Crystal, Symmetry, Method, Vibrational entropy (50 K) [J/(mol K)], Vibrational entropy (100 K) [J/(mol K)], Vibrational entropy (200 K) [J/(mol K)], Vibrational entropy (298 K) [J/(mol K)], Vibrational entropy (600 K) [J/(mol K)], Vibrational entropy (1000 K) [J/(mol K)]
Np2Se5, P42/nmc, r²SCAN, 43.4, 120.4, 226.8, 294.0, 414.4, 502.6